Simulation summary

CdGa4As4Se (R3m); DFT-r2SCAN (remark: signs depend on the cell's orientation); ionic Pockels coefficient r33 1.29 pm/V; ionic Pockels coefficient r22 -1.03 pm/V; ionic Pockels coefficient r51 -0.48 pm/V; ionic Pockels coefficient r13 -0.53 pm/V
AgAlTeSe (I2₁2₁2₁, orthorhombic); r²SCAN and r²SCAN+rVV10 (remark: signs depend on the cell's orientation); ionic Pockels coefficient r41 -1.08 pm/V; ionic Pockels coefficient r52 -0.60 pm/V; ionic Pockels coefficient r63 -0.59 pm/V
Ag₅PS₄Cl₂ (Amm2, orthorhombic); DFT-r2SCAN (remark: signs depend on the cell's orientation); ionic Pockels coefficient r33 -5.90 pm/V; ionic Pockels coefficient r51 -3.51 pm/V; ionic Pockels coefficient r42 1.42 pm/V; ionic Pockels coefficient r23 0.73 pm/V; ionic Pockels coefficient r13 -0.06 pm/V
BaTi₂O₅ (C2, monoclinic); DFT-r2SCAN (remark: signs depend on the cell's orientation); ionic Pockels coefficient r43 -10.2 pm/V; ionic Pockels coefficient r22 -8.14 pm/V; ionic Pockels coefficient r61 -3.06 pm/V; ionic Pockels coefficient r41 -2.83 pm/V; ionic Pockels coefficient r12 -2.37 pm/V; ionic Pockels coefficient r32 -2.17 pm/V
Sn₄Se₃S (Pm, monoclinic); r²SCAN and r²SCAN+rVV10 (remark: signs depend on the cell's orientation); ionic Pockels coefficient r33 3.78 pm/V; ionic Pockels coefficient r11 -1.35 pm/V; ionic Pockels coefficient r62 -1.11 pm/V; ionic Pockels coefficient r13 0.83 pm/V; ionic Pockels coefficient r21 -0.97 pm/V; ionic Pockels coefficient r31 0.60 pm/V
wurtzite CuI (P6₃mc, hexagonal); r²SCAN and r²SCAN+rVV10 (remark: signs depend on the cell's orientation); ionic Pockels coefficient r33 -1.40 pm/V; ionic Pockels coefficient r13 0.83 pm/V; ionic Pockels coefficient r51 0.76 pm/V
GaSe2 (P1); r²SCAN and r²SCAN+rVV10 (remark: signs depend on the cell's orientation); ionic Pockels coefficient r22 5.62 pm/V; ionic Pockels coefficient r23 -4.84 pm/V; ionic Pockels coefficient r11 -0.38 pm/V; ionic Pockels coefficient r43 2.59 pm/V; ionic Pockels coefficient r62 1.46 pm/V; ionic Pockels coefficient r13 -1.83 pm/V
Cu2ZnSiTeS3 (Cm); DFT-r2SCAN (remark: signs depend on the cell's orientation); ionic Pockels coefficient r51 -0.61 pm/V; ionic Pockels coefficient r13 -0.13 pm/V; ionic Pockels coefficient r53 -0.29 pm/V; ionic Pockels coefficient r33 0.04 pm/V; ionic Pockels coefficient r31 -0.22 pm/V; ionic Pockels coefficient r11 -0.34 pm/V